## B6P3AsSb2 (Cm, no. 8)
HSE06 results
calculated widest gap near the Fermi level: 1.212 eV
calculated gap between filled and empty levels: 1.212 eV

## NiPt3 (P4/mmm, no. 123)
r²SCAN results
mean on site force constant (Ni): 145 N/m
mean on site force constant (Pt): 183 N/m

## AgGeSbO5 (C2/c, no. 15), at 300 K
r²SCAN results
frequency below which heat is carried in 100 nm grains (50%): 88 cm-1
frequency below which heat is carried in 100 nm grains (90%): 313 cm-1

## SrZn2As2 (P-3m1, no. 164)
HSE06 results
energy of formation: -0.8 eV/atom

## SrB2O3F2 (P31m, no. 157)
HSE06+BSE results
refractive index at 589 nm with excitons: 1.718

## MgHfN2 (I4_1/amd, no. 141), interstitial hydrogen (H_{i})
r²SCAN results
volume that one added H atom takes up: 1.8 Å³

## FeRhNi6 (Fmmm, no. 69)
MACE-MPA-0 (machine-learned potential) results
shear modulus (Hill average): 91.24 GPa
Young's modulus (Hill average): 238.6 GPa
Poisson's ratio (Hill average): 0.307
longitudinal speed of sound in a polycrystal: 5.978 km/s
transverse speed of sound in a polycrystal: 3.153 km/s
elastic Debye temperature: 464.2 K

## La4AlSnO (Cmcm, no. 63)
r²SCAN results
states at the Fermi level: 0.73 per eV per atom

## SrCaTi2N4 (P4mm, no. 99)
r²SCAN0 results
calculated smallest direct gap: 2.955 eV

## Mg2CoNb2O8 (C2/c)
r²SCAN+U results
remark: without LO-TO splitting
top optical phonon: 857 cm-1

## cubic perovskite KNiF3, neutral nickel vacancy (V_{Ni}), Ni-rich
r²SCAN+U results
change of net moment: 0.0 μB

## wolframite-type GaTaO4, self-trapped hole (STH)
r²SCAN results
trapping energy: 0.68 eV
level above valence band: 1.89 eV
distortion energy: 1.21 eV
hopping barrier: 0.16 eV

## SrCaPb (Pnma, no. 62)
r²SCAN results
rms displacement at 298 K (Sr, a): 0.121 Å
rms displacement at 298 K (Sr, b): 0.132 Å
rms displacement at 298 K (Sr, c): 0.125 Å
rms displacement at 298 K (Ca, a): 0.127 Å
rms displacement at 298 K (Ca, b): 0.111 Å
rms displacement at 298 K (Ca, c): 0.113 Å

## MgIn2Sn (P4mm)
r²SCAN results
interband ε2 (3 eV): 5.3
interband ε2 (5 eV): 1.4

## Mo3SiB2 (I-4m2, no. 119)
r²SCAN results
volume: 11 Å³/atom

## NaCaP3O9 (P-1)
r²SCAN+rVV10 results
bulk modulus: 65 GPa

## wurtzite-derived Zn3WN4, nitrogen-on-tungsten antisite defect (N_{W}), in equilibrium with the phases into which the crystal would decompose
r²SCAN with HSE06 band edges results
formation energy with Fermi level at valence band top (charge +3): 4.60 eV
formation energy with Fermi level at valence band top (charge +2): 5.79 eV
formation energy with Fermi level at valence band top (charge +1): 7.45 eV
formation energy with Fermi level at valence band top (charge 0): 9.57 eV
formation energy with Fermi level at valence band top (charge -1): 10.62 eV

## Na2PrErTe4 (P2/m, no. 10)
r²SCAN+rVV10 results
energy of formation: -1.6 eV/atom

## TaPTe (C2/m, no. 12)
SG4 results
density of states within about 0.4 eV of the Fermi level: 0.461 states/eV per atom

## Rb4Y3NpS8 (R-3m)
r²SCAN+rVV10 results
energy above hull: 2 meV/atom
cohesive energy: 4.98 eV/atom
density: 4.17 g/cm³
formation energy with spin-orbit coupling: -2.100 eV/atom

## C24H22CoN8O4S2 (P-1)
r²SCAN+rVV10 results
nearest neighbours (O–H): 0.97 Å
nearest neighbours (N–H): 1.02 Å
nearest neighbours (C–H): 1.08 Å
nearest neighbours (C–N): 1.17 Å
nearest neighbours (C–O): 1.22 Å
nearest neighbours (C–C): 1.38 Å

## Ca3Pd2Si2 (Pbcm, no. 57)
r²SCAN results
electrons per atom (filled shells, Pd 4d): 9.4
band centre from the Fermi level (filled shells, Pd 4d): -3.66 eV
electrons per atom (filled shells, Si 3p): 3.7
band centre from the Fermi level (filled shells, Si 3p): -2.31 eV

## monolayer Sb2Te3 on Pd(110)
r²SCAN+rVV10 results
remark: the sheet didn't stay whole
unrelaxed work of separation: 3.808 J/m²
spacing: 1.523 Å
work function of the contact: 4.845 eV
change of vacuum level on adding the sheet: -0.120 eV

## film of TbAs(100) on SrS(100)
r²SCAN+rVV10 results
shortest distance across: 2.91 Å
interface dipole: 1.38 eV

## CrAsSe (Pca21), neutral As interstitial, 24-atom cell
AM05 results
net spin moment of the cell: 21 μB
largest spin moment on one atom: 2.919 μB

## Ag2Ga2Se3S (C2), electrons
r²SCAN with spin–orbit coupling results
Seebeck coefficient at 900 K (doping 1e+18 per cm³): -381 μV/K
Seebeck coefficient at 900 K (doping 1e+19 per cm³): -197 μV/K
Seebeck coefficient at 900 K (doping 1e+20 per cm³): -70 μV/K

## zircon-type ScVO4 (I4_1/amd, no. 141), vanadium-site molybdenum (Mo_{V})
HSE06 results
remark: further charges may be stable
emission width at 300 K (hole capture at charge 0): 0.77 eV

## ScHf2Zn9 (R-3m, no. 166)
r²SCAN results
shear modulus: 60.4 GPa
Young's modulus: 153 GPa
Poisson ratio: 0.27
density: 8.67 g/cm³
hydrostatic bulk modulus: 110 GPa
universal anisotropy index: 0.02

## Rh4Co (I4/m, no. 87)
r²SCAN results
density of states within about 0.2 eV of the Fermi level: 1.224 states/eV per atom
spin polarisation near the Fermi level: -1.40 %
largest spin moment on one atom: 2.243 μB

## MgFeO2 (P2_1/c, no. 14)
r²SCAN+U results
largest atomic moment: 3.46 μB
magnetisation: 0.00 T
lead of parallel spins over the best other order: -2 meV per magnetic atom

## Cs3NaRe6(CN)6Se8 (Pmn2_1, no. 31)
r²SCAN results
energy of formation: -0.5 eV/atom

## BaLa2NiO5 (Immm)
HSE06 results
electronic permittivity: 4.27
refractive index: 2.07
birefringence: 0.050
reflectance below the gap: 0.121
electronic polarisability: 17.3 Å³ per formula unit